* CaIr$_{2}$GeSi (I4mm): r²SCAN average interband dielectric loss factor ε″ over the 800–2500 nm band 16
* ScHfSnC (P63mc): r²SCAN average interband dielectric loss factor ε″ over the 800–2500 nm band 31
* MnCo$_{5}$ (P4/mmm): r²SCAN average interband dielectric loss factor ε″ over the 800–2500 nm band 29
* Sc$_{2}$Pt$_{3}$Si$_{5}$ (Cmc2$_{1}$): r²SCAN average interband dielectric loss factor ε″ over the 800–2500 nm band 25
* Ca$_{4}$GaSi$_{3}$ (Pmm2): r²SCAN average interband dielectric loss factor ε″ over the 800–2500 nm band 8.0
* Cr$_{2}$FeB$_{2}$ (Immm): r²SCAN average interband dielectric loss factor ε″ over the 800–2500 nm band 41
* Tb2Ru3Si5 (Ibam): r²SCAN average interband dielectric loss factor ε″ over the 800–2500 nm band 25
* Y$_{3}$Au$_{2}$Zn$_{2}$Si$_{4}$ (Immm): r²SCAN average interband dielectric loss factor ε″ over the 800–2500 nm band 24
* Pt$_{2}$NiGe (Fmmm): r²SCAN average interband dielectric loss factor ε″ over the 800–2500 nm band 43
* Mg$_{5}$NiPd$_{2}$In$_{2}$ (P4/mbm): r²SCAN average interband dielectric loss factor ε″ over the 800–2500 nm band 57
* Ti$_{2}$PtN (Cmcm): r²SCAN average interband dielectric loss factor ε″ over the 800–2500 nm band 37
* HoAu2 (I4/mmm): r²SCAN average interband dielectric loss factor ε″ over the 800–2500 nm band 11